Calculated properties

When TiPd5 in No. 65 is calculated with r2SCAN, the field gradient Vzz (Ti) is 0.72 ×10²¹ V/m², the field gradient's asymmetry (Ti) is 0.98, the quadrupole coupling size (Ti) is 4.28 MHz and the highest NQR line (Ti) is 0.822 MHz.

When C13H13N3OS in No. 4 is calculated with r2SCAN+rVV10, the energy above hull is 211 meV/atom, the cohesive energy is 4.94 eV/atom and the density is 1.48 g/cm³.

When CsIO3 in No. 31 is calculated with r2SCAN, the rms displacement along one axis at 298 K (Cs) is 0.138 Å, the rms displacement along one axis at 298 K (I) is 0.109 Å and the rms displacement along one axis at 298 K (O) is 0.154 Å.

We ran r2SCAN+rVV10 on BaSrCuGa in No. 160 and found that its absorption of a small sphere in water (400 to 700 nm) is 50 μm²/μm³ and its absorption of a small sphere in water (700 to 1350 nm) is 5.9 μm²/μm³.

When NbMnCoPt in Pmmm is calculated with r2SCAN, the reflectance (450 nm) is 61 %, the reflectance (550 nm) is 62 %, the reflectance (633 nm) is 61 % and the reflectance (650 nm) is 60 %.

When Ba3AsP in No. 65 is calculated with r2SCAN+rVV10, the energy of formation is -1.19 eV/atom.

We ran r2SCAN on Ti4AsPN2 in No. 187 and found that its states at the Fermi level is 0.26 per eV per atom.

We ran r2SCAN+rVV10 on CoPdSe4 in No. 10 and found that its volume is 18.8 Å³/atom.

We ran r2SCAN+rVV10 on MgGaAlTe4 in No. 82 (for T = 300 K) and found that its cubic forces at classical thermal displacements percent of harmonic is 19, its four phonon percent of heat carrying phonons scattering is 8 and its tunnelling percent of conductivity is 1.

When Sc3Os2Au in No. 123 is calculated with PBEsol, the density of states within about 0.4 eV of the Fermi level is 0.447 states/eV per atom and the highest zone-centre vibration of the computed cell is 334.7 cm⁻¹.

We ran r2SCAN on BiZnVO5 in No. 14 and found that its elastic constant (C46) is 3.2 GPa.

When CsNaTiO3 in No. 63 is calculated with r2SCAN, the electron mass (along c) is 1.2 m_e, the electron mass (along a) is 2.4 m_e and the electron mass (along b) is 6.1 m_e.

When CsNbO3 in No. 160 is calculated with r2SCAN+D3(BJ)-ATM, the highest zone-centre vibration of the computed cell is 845.1 cm⁻¹.

When ordered In0.5Ga0.5Se in No. 156 (shear strain of +1.5% between the [11-20] and [0001] directions) is calculated with vdW-DF, the energy relative to the unstrained cell is 0.126 meV/atom and the shear stress is 0.074 GPa.

We ran r2SCAN on BaRh6Ge3Si in No. 187 and found that its electrons per atom (filled shells, Ba 5p) is 5.9, its band centre from the Fermi level (filled shells, Ba 5p) is -12.85 eV, its electrons per atom (filled shells, Rh 4d) is 8.4, its band centre from the Fermi level (filled shells, Rh 4d) is -2.53 eV, its electrons per atom (filled shells, Ge 4s) is 1.4 and its band centre from the Fermi level (filled shells, Ge 4s) is -9.00 eV.

We ran r2SCAN+rVV10 with dielectric-dependent hybrid r2SCAN band edges on I-42d CuInTe2(110) on I-42d CuGaTe2(110) and found that its valence offset (film less substrate) is -0.01 eV.

When interstitial H in La3Au3Bi4 in I-43d (in the growth that favours it most) is calculated with r2SCAN+rVV10 with HSE06 band edges (remark: further charges may be stable), the formation energy with Fermi level at valence band top (charge +1) is 1.00 eV and the formation energy with Fermi level at valence band top (charge -1) is 2.36 eV.

When AuAgCl6 in No. 148 ((0001) biaxial strain, ε = -1.5%) is calculated with PBEsol+D3(BJ)-ATM, the lowest optical phonon at the zone centre (negative if imaginary) is 59.85 cm⁻¹.

We ran r2SCAN on La6ScZn5 in Cmmm and found that its wavelength (dip in reflectance) is 540 nm and its reflectance (dip in reflectance) is 58 %.

We ran r2SCAN+U on Fe2GaVO6 in Pna21 and found that its largest atomic moment is 3.90 μB, its magnetisation is 0.00 T and its lead of parallel spins over the best other order is -145 meV per magnetic atom.

We ran r2SCAN on Ba2GdO4 in No. 139 and found that its resistivity times mean free path along worst axis is 40.4 ×10⁻¹⁶ Ω m² and its spin polarisation of current is 100 %.

We ran r2SCAN+rVV10 on the Ti(10-11) (P63/mmc)/SrTiO3(100) (Pm-3m) interface (remark: this method failed a lab check: work of separation) and found that its work of separation is 3.26 J/m².

We ran the Boltzmann equation for a metal (on r2SCAN's electron-phonon coupling, with PBEsol's spin-orbit correction) on Y2Bi2Te in No. 129 (spin-orbit: if heavy) and found that its phonon-limited resistivity at 300 K in r2SCAN, with any correction for spin-orbit coupling is 35.91 μΩ cm, its phonon-limited resistivity at 300 K along the best direction in r2SCAN, with any correction for spin-orbit coupling is 24.45 μΩ cm, its ratio of the highest to the lowest resistivity by direction in r2SCAN, with any correction for spin-orbit coupling is 23.33, its mean free path of electrons at 300 K in r2SCAN, with any correction for spin-orbit coupling is 11.0 nm, its Drude lifetime of the electrons at 300 K in r2SCAN, with any correction for spin-orbit coupling is 12.1 fs and its resistivity at 300 K of a square wire 8 nm wide in r2SCAN, with any correction for spin-orbit coupling is 59.3 μΩ cm.

We ran r2SCAN+U+rVV10 on (NH4)2FeF5·H2O in No. 60 and found that its electrons per atom (filled shells, O 2p) is 5.1, its band centre from the valence band top (filled shells, O 2p) is -3.14 eV, its electrons per atom (filled shells, F 2p) is 5.7 and its band centre from the valence band top (filled shells, F 2p) is -2.01 eV.